Calculated properties

Calculations on LaRu₃Pb₂ [P6/mmm] with SevenNet-l3i5 (machine-learned potential) yield a cell volume V (Z = 1) of 129.1 Å³ and a volume per atom of 21.51 Å³.